Task: estimate the PBEsol+DMFT result for Mo3W3Ge2 in R32 (1 + 1 superlattice).
Answer: Sommerfeld coefficient γ 9.664 mJ/(mol K²)

Q: What does PBEsol+DMFT give for the (110) surface plane of MnFe2Ga in Fm-3m, #225 (thickness t = 4.0 Å) (remark: not the ground state)?
A: The Sommerfeld coefficient γ is 88.08 mJ/(mol K²).

Q: What does PBEsol+DMFT give for CoIn6Bi2 in P-62m, #189?
A: The Sommerfeld coefficient γ is 14.418 mJ/(mol K²).

Q: What does PBEsol+DMFT give for Cu3Au-type Pt3Ni (+4.5% shear deformation between [110] and [001])?
A: The Sommerfeld coefficient γ is 25.944 mJ/(mol K²).

Task: estimate the PBEsol+DMFT result for TiIrCoPt in F-43m, #216.
Answer: Sommerfeld coefficient γ 44.28 mJ/(mol K²)

Q: What does PBEsol+DMFT give for HfW2TiSi4 in Pm, #6?
A: The Sommerfeld coefficient γ is 5.504 mJ/(mol K²).

Q: What does PBEsol+DMFT give for TiCo3 in I4/mmm, #139?
A: The Sommerfeld coefficient γ is 26.460 mJ/(mol K²).

Task: estimate the PBEsol+DMFT result for a (100) thin film of CrP2 (thickness of about 7 Å, with substitution of the outermost Cr by W).
Answer: Sommerfeld coefficient γ 2.802 mJ/(mol K²)

Q: What does PBEsol+DMFT give for the (010) surface plane of Zr4TiZn in Cmmm, #65 (thickness t = 12.9 Å)?
A: The Sommerfeld coefficient γ is 29.496 mJ/(mol K²).

Task: estimate the PBEsol+DMFT result for Co7Ni2Cu in P3m1 (at 12 GPa).
Answer: Sommerfeld coefficient γ 115.1 mJ/(mol K²)

Q: What does PBEsol+DMFT give for PdAu2 in R-3m, #166?
A: The Sommerfeld coefficient γ is 2.232 mJ/(mol K²).

Task: estimate the PBEsol+DMFT result for MoAl2 in I4/mmm.
Answer: Sommerfeld coefficient γ 8.277 mJ/(mol K²)

Q: What does PBEsol+DMFT give for Ti5MoFe6 in Immm, #71?
A: The Sommerfeld coefficient γ is 38.46 mJ/(mol K²).

Q: What does PBEsol+DMFT give for Co8Pt in I4/mmm, #139?
A: The Sommerfeld coefficient γ is 113.40 mJ/(mol K²).

Task: estimate the PBEsol+DMFT result for the (11-20) surface plane of CoPtNi3 in R3m, #160 (thickness t = 3.9 Å).
Answer: Sommerfeld coefficient γ 171.85 mJ/(mol K²)

Task: estimate the PBEsol+DMFT result for AuVS2 in R-3m.
Answer: Sommerfeld coefficient γ 6.160 mJ/(mol K²)

Q: What does PBEsol+DMFT give for Ni3Ge4 in R-3m?
A: The Sommerfeld coefficient γ is 6.601 mJ/(mol K²).

Task: estimate the PBEsol+DMFT result for MgHfCoGa in F-43m.
Answer: Sommerfeld coefficient γ 11.084 mJ/(mol K²)

Q: What does PBEsol+DMFT give for PtCo2PdNi4 in Pmmm?
A: The Sommerfeld coefficient γ is 191.52 mJ/(mol K²).

Q: What does PBEsol+DMFT give for Sc2CoGaGe in C2/m, #12?
A: The Sommerfeld coefficient γ is 8.480 mJ/(mol K²).

Q: What does PBEsol+DMFT give for V3FeAl2C2 in P3m1, #156 (biaxially strained by +1% in the (0001) plane)?
A: The Sommerfeld coefficient γ is 62.904 mJ/(mol K²).

Q: What does PBEsol+DMFT give for Co3Ni4 in I4/mmm (+0.8% uniaxial strain along [001])?
A: The Sommerfeld coefficient γ is 137.76 mJ/(mol K²).

Q: What does PBEsol+DMFT give for Pt2CoAl3 in P4/mmm, #123?
A: The Sommerfeld coefficient γ is 9.192 mJ/(mol K²).

Task: estimate the PBEsol+DMFT result for ZrV3S5Te3 in P3m1, #156 (lattice fixed to that of ZrMo3S5Te3).
Answer: Sommerfeld coefficient γ 63.68 mJ/(mol K²)

Q: What does PBEsol+DMFT give for Nb2Mo5 in I4/mmm, #139?
A: The Sommerfeld coefficient γ is 10.332 mJ/(mol K²).

Q: What does PBEsol+DMFT give for Ru5Ni2Ge4 in P3m1, #156?
A: The Sommerfeld coefficient γ is 33.99 mJ/(mol K²).

Q: What does PBEsol+DMFT give for LaNiSn2 in Cmcm?
A: The Sommerfeld coefficient γ is 5.144 mJ/(mol K²).

Task: estimate the PBEsol+DMFT result for Co4Ga3Ge in P4/mmm, #123 (at 10 GPa).
Answer: Sommerfeld coefficient γ 29.096 mJ/(mol K²)

Q: What does PBEsol+DMFT give for ordered Ti0.75Hf0.25 in P6_3/mmc, #194?
A: The Sommerfeld coefficient γ is 2.991 mJ/(mol K²).

Q: What does PBEsol+DMFT give for Sc3PdAg2 in P4/mmm, #123?
A: The Sommerfeld coefficient γ is 12.180 mJ/(mol K²).

Q: What does PBEsol+DMFT give for NbGe in Immm, #71 (uniaxial strain ε = -0.75% along [100])?
A: The Sommerfeld coefficient γ is 1.416 mJ/(mol K²).

Q: What does PBEsol+DMFT give for Ni2Cu in P-3m1, #164 (biaxially strained by -0.75% in the (0001) plane)?
A: The Sommerfeld coefficient γ is 38.64 mJ/(mol K²).